First-principles data

At the PBEsol level, Sc2Ti3Te4 (C2/m) shows a conventional cell volume (18 atoms) of 409.3 Å³ and a volume per atom of 22.74 Å³.
At the PBEsol level, LaLuScCu3 (I4/mmm) shows a volume of the unit cell (24 atoms) of 459.9 Å³ and a volume per atom of 19.16 Å³.
According to PBEsol, Sr2Cu2Hg (R-3m) has a unit cell volume (hexagonal axes) of 397.8 Å³ and a number of atoms in the cell of 15.
According to rVV10, ZrSnS3Te (P3m1) has a unit cell volume (Z = 1) of 155.1 Å³ and a volume per atom of 25.86 Å³.
According to r2SCAN, Co2Fe7 (P-31m) (remark: doubtful: the cells may be in different spin or electronic states, so their differences needn't come from the stated change) has a unit-cell volume of 89.24 Å³ and a number of atoms in the cell of 9.
According to r2SCAN, ordered In0.2Ga0.8Sb (Cm) has a unit cell volume (20 atoms) of 601.5 Å³.
According to r2SCAN, Na2CdSnS4 (I-4) has a unit cell volume (Z = 2) of 426.2 Å³ and a volume per atom of 26.64 Å³.
According to r2SCAN, ZrSiGe2 (P-4m2) has a cell volume V (Z = 1) of 100.2 Å³.